Simulation summary

| Crystal | Space group | System | Functional | Result |
|---|---|---|---|---|
| Na2Tl2MnO6 | #12 | - | r²SCAN shifted to the HSE06 gap | calculated absorption onset energy minus bandgap 0.48 eV; threshold energy for direct absorption of 10 per micrometer 3.44 eV; coefficient of direct absorption for 589 nm light 0.00 per μm; photovoltaic efficiency limit of a 0.5 μm film from direct optical transitions 5.1 % |
| MnH10As4O16 | P-1 | - | hybrid DFT (HSE06) | highest Mn on-site moment magnitude within atom-centered spheres 4.25 Bohr magnetons |
| C4H8CdO6 | P21/c | - | r²SCAN+rVV10 | conduction-band mass along the layers 0.84 m_0; DOS effective mass md* of the conduction band 0.94 m_0; effective DOS Nc (T = 300 K) 2.3e+19 per cm³; spacing of the two lowest CBs 0.08 eV; mh 6.4 m_0; in-plane hole mass 5.8 m_0 |
| Cs2SnO2 | #2 | - | hybrid DFT (HSE06) | calculated lowest direct bandgap 2.307 eV |
| Ca4As2ClI | R3m | R3m order with 20% unlike pairs | DFT (r2SCAN) | total energy minus that of the R-3m configuration in which 40% of pairs are unlike 181.5 meV/atom |
| Sr2CuSbP | #36 | - | r²SCAN+rVV10 | reflectance trough wavelength 650 nm; reflectance at the dip minimum 26 % |
| Ti2Sn2PtS10 | #164 | - | r²SCAN+rVV10 | calculated lowest direct bandgap 0.624 eV |
| Ti3Ru4Si | #166 | - | DFT (r2SCAN) | shear modulus 132 GPa; elastic modulus (E) 337 GPa; Poisson's coefficient ν 0.27; calculated density 8.63 g/cm^3; bulk modulus (K) 247 GPa; universal anisotropy index A^U 0.17 |
| příbramite (CuSbSe2) | - | Cu vacancy, in the growth that favours it most | r²SCAN+rVV10 with HSE06 band edges | E_form at the VBM (q = 0) 0.54 eV; E_form at the VBM (q = -1) 0.56 eV |
| ordered In0.75Al0.25Sb | #121 | - | strained cells' stresses (r²SCAN+rVV10) | longitudinal elastic constant supplied to AMSET 82 GPa |
| SrCaPdGa | #38 | - | DFT (r2SCAN) | formation energy per atom -0.59 eV atom⁻¹ |
| Ni11CuSn2Te4 | #99 | - | DFT (r2SCAN) | formation energy per atom -0.14 eV atom⁻¹ |
| anti-CdI2-type Ti2O | - | +1% uniaxial strain along [0001] | DFT (PBEsol) | mean density of states in a window of roughly ±0.2 eV centred on EF 0.370 states/eV per atom; Fermi-surface average of vF 3.711 10⁵ m/s; energy relative to the unstrained structure 1.053 meV/atom; tension-positive uniaxial stress 2.897 GPa |
| Ra2BiIrO6 | #225 | - | DFT (r2SCAN) | real relative permittivity (n² − k²) at 633 nm 8.1; imaginary permittivity ε″ at 633 nm 0.41 |
| Ba2CuAgSb2 | #187 | +2% uniaxial strain along [11-20] | DFT (PBEsol) | energy relative to the unstrained structure 2.755 meV/atom; tension-positive uniaxial stress 1.636 GPa |
| UGeO4 | I41/amd | - | r²SCAN+U | formation energy per atom -2.80 eV atom⁻¹ |